Computed values

crystal, space group, theory, result
IrInP, No. 216, DFT (r2SCAN), unit cell volume (Z = 4) 223.4 Å³
Nb2TeI3, C2/m, r2SCAN+rVV10, unit cell volume 726.5 Å³; number of formula units Z 4
BaCuTeF, No. 129, DFT (LDA), unit cell volume (Z = 2) 170.9 Å³; volume per atom 21.36 Å³
TiSiO4, P2, rigid-ion Morse (force field), unit cell volume (Z = 3) 279.7 Å³; volume per atom 15.54 Å³
Mg2Zn4S2TeSe3, No. 5, DFT (r2SCAN), unit cell volume (Z = 2) 568.1 Å³
Ta2Mn3Co, No. 166, DFT-PBEsol, "unit cell volume (hexagonal axes, 18 atoms) 225.6 Å³"
orthorhombic ZnGeN2, -, DFT (r2SCAN), unit cell volume 182.6 Å³; number of formula units Z 4
LiHfRhPt, No. 216, DFT-PBEsol, unit cell volume 241.0 Å³; number of atoms in the cell 16; volume per atom 15.06 Å³